Computed values

willemite-type Zn$_2$GeO$_4$ by r2SCAN+D3 → unit cell volume (hexagonal axes, 126 atoms) 1659 Å³, volume per atom 13.17 Å³